First-principles data

r²SCAN with HSE06 band edges predicts that Mo on Hf's site in HfO2 [Pca21] has a number of unpaired electrons (q = -4) of 0.00. r²SCAN with HSE06 band edges predicts that magnesium on the lithium site (Mg_Li) in lithium hexafluorohafnate (Li2HfF6) [P-31m, no. 162] (remark: further charges may be stable) has a number of unpaired electrons (q = +1) of 0.00 and a number of unpaired electrons (q = 0) of 1. r²SCAN+rVV10 with HSE06 band edges predicts that the tungsten vacancy (V_W) in W3MoS8 [P-6m2, no. 187] (site 1a at 0 0 0) has a number of unpaired electrons (q = 0) of 0.00, a number of unpaired electrons (q = -1) of 1 and a number of unpaired electrons (q = -2) of 0.00. r²SCAN with HSE06 band edges gives the aluminum vacancy (V_Al) in WZ aluminum arsenide (remark: further charges may be stable) a number of unpaired electrons (q = +3) of 0.00, a number of unpaired electrons (q = 0) of 1, a number of unpaired electrons (q = -1) of 2, a number of unpaired electrons (q = -2) of 1 and a number of unpaired electrons (q = -3) of 0.00. r²SCAN with HSE06 band edges predicts that antisite strontium on the bismuth sublattice (Sr_Bi) in SrBi2O6 [P-31m, no. 162] (remark: further charges may be stable) has a number of unpaired electrons (q = +3) of 0.00, a number of unpaired electrons (q = +2) of 1, a number of unpaired electrons (q = +1) of 0.00, a number of unpaired electrons (q = -2) of 1 and a number of unpaired electrons (q = -3) of 0.00. r²SCAN with HSE06 band edges predicts that the lithium vacancy (V_Li) in LiGeBO4 [I-4, no. 82] (remark: further charges may be stable) has a number of unpaired electrons (q = 0) of 1 and a number of unpaired electrons (q = -1) of 0.00. r²SCAN with HSE06 band edges gives carbon on the zirconium site (C_Zr) in HZO (HfZrO4) [Cmmm, no. 65] a number of unpaired electrons (q = +4) of 0.00, a number of unpaired electrons (q = +1) of 1, a number of unpaired electrons (q = 0) of 0.00 and a number of unpaired electrons (q = -2) of 0.00. r²SCAN with HSE06 band edges gives Cl on O's site in TlVO(SO4)2 [P212121] (site 4a at 0.21 0.23 0.62) (remark: further charges may be stable) a number of unpaired electrons (q = +1) of 0.00 and a number of unpaired electrons (q = 0) of 1. r²SCAN with HSE06 band edges predicts that Cl on O's site in ZnSb2O4 [P42/mbc] (site 8h at 0.14 0.4 0) has a number of unpaired electrons (q = +1) of 0.00, a number of unpaired electrons (q = 0) of 1 and a number of unpaired electrons (q = -1) of 0.00. r²SCAN with HSE06 band edges gives N on O's site in Sr2ZnWO6 [P21/c] (site 4e at 0.27 0.72 0.03) (remark: The perfect crystal gains by a distortion that a defect or a carrier set off in another calculation, so it is probably unstable at 0 K, and these numbers are for the undistorted form) a number of unpaired electrons (q = +3) of 0.00, a number of unpaired electrons (q = +2) of 1, a number of unpaired electrons (q = +1) of 0.00 and a number of unpaired electrons (q = -1) of 0.00. r²SCAN with HSE06 band edges gives Zn on Se's site in wurtzite ZnSe [P63mc] a number of unpaired electrons (q = +2) of 0.00, a number of unpaired electrons (q = +1) of 1, a number of unpaired electrons (q = 0) of 0.00 and a number of unpaired electrons (q = -1) of 1. r²SCAN with HSE06 band edges gives Se vacancy in Cu2HgSiSe3S [Cm] (site 2a at 0.64 0 0.21) a number of unpaired electrons (q = +2) of 0.00, a number of unpaired electrons (q = 0) of 0.00 and a number of unpaired electrons (q = -1) of 1. r²SCAN with HSE06 band edges gives Ti on Si's site in TiSiO4 [F-43m] a number of unpaired electrons (q = 0) of 0.00 and a number of unpaired electrons (q = -1) of 1. r²SCAN with HSE06 band edges gives nitrogen on the oxygen site (N_O) in zinc silicate phase III (site 4c at 0.06 0.25 0.24) a number of unpaired electrons (q = +1) of 0.00, a number of unpaired electrons (q = 0) of 1 and a number of unpaired electrons (q = -1) of 0.00. r²SCAN with HSE06 band edges predicts that nitrogen on the germanium site (N_Ge) in cubic inverse perovskite Ca3GeO has a number of unpaired electrons (q = +1) of 0.00 and a number of unpaired electrons (q = 0) of 1. r²SCAN+rVV10 with HSE06 band edges predicts that antisite zinc on the yttrium sublattice (Zn_Y) in Y2ZnSe4 [Fd-3m, no. 227] has a number of unpaired electrons (q = +1) of 0.00, a number of unpaired electrons (q = 0) of 1 and a number of unpaired electrons (q = -1) of 0.00.